DFT results

Task: estimate the r2SCAN with HSE06 band edges result for a Sb-for-Ge substitution (Sb_Ge) in AgGeSiP3 in Cm, no. 8.
Answer: transition level above valence band (0/-1) 0.04 eV and transition level below conduction band (0/-1) 0.27 eV

Q: What does r2SCAN+rVV10 with HSE06 band edges give for Fe on Ti's site in α-TiNBr in Pmmn (remark: further charges may be stable)?
A: The transition level above valence band (0/-1) is 0.82 eV and the transition level below conduction band (0/-1) is 0.78 eV.

Q: What does HSE06 give for a native O interstitial (O_i) in MgSn2O5 in Cmcm, no. 63?
A: The transition level above valence band (+2/+1) is 0.88 eV, the transition level below conduction band (+2/+1) is 2.72 eV, the transition level above valence band (+1/0) is 1.19 eV, the transition level below conduction band (+1/0) is 2.41 eV, the transition level above valence band (0/-2) is 3.06 eV and the transition level below conduction band (0/-2) is 0.54 eV.

Q: What does HSE06 give for samarium replacing silver in InMg<sub>2</sub>AgTe<sub>4</sub> in I-42m (remark: further charges may be stable; 4f levels left out)?
A: The transition level above valence band (+2/+1) is 1.51 eV, the transition level below conduction band (+2/+1) is 0.55 eV, the transition level above valence band (+1/0) is 2.00 eV and the transition level below conduction band (+1/0) is 0.06 eV.